First-principles data

At the PBE+D3(BJ) level, orthorhombic WMoSSe₃ [Pmn2₁] shows a unit cell volume (12 atoms) of 230.6 Å³ and a volume per atom of 19.21 Å³. According to MACE-MPA-0+D3(BJ) (machine-learned potential), trigonal ordered Na₀.₅Li₂.₅Sb [P3m1] has a unit cell volume (8 atoms) of 158.2 Å³ and a volume per atom of 19.77 Å³. According to GAM, monoclinic Cu₂MgSnS₂Se₂ [C2] has a unit cell volume (Z = 2) of 382.4 Å³. According to HSE06 hybrid DFT, cubic perovskite YAlO₃ has a unit cell volume (Z = 1) of 49.64 Å³. At the r2SCAN meta-GGA level, monoclinic CaP₃ [C2/m] shows a unit cell volume of 324.5 Å³, a number of atoms in the cell of 16 and a volume per atom of 20.28 Å³. According to SevenNet-l3i5 (machine-learned potential), TiVO4 [Pc] has a unit cell volume of 126.5 Å³ and a number of atoms in the cell of 12. According to DFT (PBEsol), cubic PtAg [Pm-3m] has a unit cell volume of 31.57 Å³, a number of atoms in the cell of 2 and a volume per atom of 15.79 Å³. According to MACE-MPA-0 (machine-learned potential), monoclinic ordered Rb₀.₅Li₀.₅O₃ [C2/m] (remark: doubtful: it relaxed to a cell whose proportions differ from the given one's by over 8%) has a unit cell volume (16 atoms) of 256.1 Å³. According to r2SCAN meta-GGA, WMo3N6 [P6322] has a unit cell volume of 214.2 Å³ and a number of atoms in the cell of 20. According to MACE-MPA-0 (machine-learned potential), orthorhombic BaZnGa₂ [Cmcm] has a unit cell volume of 383.5 Å³, a number of formula units Z of 4 and a volume per atom of 23.97 Å³. According to HSE06 hybrid DFT, Zn2PtO4 [Cmmm] has a unit cell volume (Z = 2) of 159.9 Å³. According to r²SCAN+rVV10, monoclinic KRe₃O₂N₄ [Cm] has a unit cell volume of 280.8 Å³ and a number of formula units Z of 2.